Simulation summary

GdCd4O(BO3)3 (Cm), on the r2SCAN structure
functional: CAM-B3LYP
calculated smallest direct gap: 6.92 eV

Ba2Nb2TeO10 (Pbca)
functional: r2SCAN meta-GGA
band gap pressure coefficient: 27.9 meV/GPa
calculated bandgap volume deformation potential α_V: -2.25 eV
calculated change in the smallest direct energy gap per unit volumetric strain: -2.77 eV
bulk modulus of elasticity: 80.8 GPa

BaSrMnSe3 (Pnma)
functional: r2SCAN+rVV10
r.m.s. amplitude of vibration of manganese parallel to the a axis at 298 K: 0.110 angstrom
rms displacement u_rms of Mn along [010] at T = 298 K: 0.100 angstrom
Mn c-axis RMS displacement at 298 K: 0.108 angstrom
r.m.s. amplitude of vibration of selenium parallel to the a axis at 298 K: 0.110 angstrom
rms displacement u_rms of Se along [010] at T = 298 K: 0.100 angstrom
Se c-axis RMS displacement at 298 K: 0.104 angstrom

Au(111) coating on Y2Si2O7(111)
functional: r2SCAN+rVV10
equilibrium interface separation d_eq: 2.33 angstrom

BeGeAs2 (I-42d), Be vacancy, in the growth that favours it most
functional: r2SCAN with HSE06 band edges
remark: further charges may be stable
formation energy with the Fermi level at midgap: 1.56 eV

CoAg (P4/nmm)
functional: DFT (PBEsol)
mass density: 10.17 g cm⁻³
average distance from each atom to its closest neighbor: 2.528 angstrom
lattice parameter a: 2.731 angstrom
c-axis length: 7.308 angstrom
Ag-site bond length averaged over the 12 nearest neighbours: 2.784 angstrom

Mg2Zn4S3Te3 (P3m1)
functional: SG4
electron effective mass m*: 0.15 m_0

Sr6Fe(CN2)2N3 (P21212)
functional: r2SCAN meta-GGA
mean atoms-in-molecules (AIM) charge on Sr: 1.47 e
mean atoms-in-molecules (AIM) charge on Fe: 0.19 e
mean atoms-in-molecules (AIM) charge on C: 1.58 e
mean atoms-in-molecules (AIM) charge on N: -1.74 e

ZrAl8C7 (R-3m)
functional: HSE06 hybrid DFT
magnetization M: 0.00 μB/atom

NiCoF4 (Cmmm)
functional: HSE06 hybrid DFT
electronic dielectric constant: 2.43
index of refraction (n): 1.56
linear birefringence: 0.031
optical reflectivity at photon energies below E_g: 0.048
electronic polarizability: 5.29 Å³ per formula unit

Li3Y3HfS8 (R-3m)
functional: r2SCAN meta-GGA
vibrational free energy at 50 K: 37 meV per atom
vibrational free energy at 100 K: 34 meV per atom
vibrational free energy at 200 K: 19 meV per atom
vibrational free energy at 298 K: -6 meV per atom
vibrational free energy at 600 K: -126 meV per atom
vibrational free energy at 1000 K: -344 meV per atom

FeSn3 (Cmce)
functional: r2SCAN meta-GGA
Fe-site μ_spin magnitude (incl. SOC): 2.46 Bohr magnetons
total m_s (with SOC): 2.19 μB per formula unit

HfSe2I2 (C2/m)
functional: r2SCAN+D3(BJ)
calculated electronic band gap: 1.54 eV

magnesium ditantalate (Pbcn), n-type conduction
functional: r2SCAN+SOC
thermoelectric power (TEP) at 600 K with doping of 1e+18 per cubic centimetre: -785 μV K⁻¹
thermoelectric power (TEP) at 600 K with doping of 1e+19 per cubic centimetre: -587 μV K⁻¹
thermoelectric power (TEP) at 600 K with doping of 1e+20 per cubic centimetre: -389 μV K⁻¹
thermoelectric power (TEP) at 600 K with doping of 1e+21 per cubic centimetre: -194 μV K⁻¹

Ti4MoGeSi2 (Imm2)
functional: r2SCAN+SOC
near-Fermi-level density of states (DOS, window half-width ≈ 0.2 eV): 0.583 states/eV per atom

amorphous Sn65In28Ga7 oxide
functional: r2SCAN+rVV10
remark: a learned potential made the glass
average Z*(Ga): 3.09 e
average Z*(In): 3.35 e
average Z*(O): -2.08 e
average Z*(Sn): 4.08 e